Within DFT-LDA, perovskite AlCTi₃ is found to have a volume of the unit cell of 69.66 Å³, a number of atoms in the cell of 5 and a volume per atom of 13.93 Å³.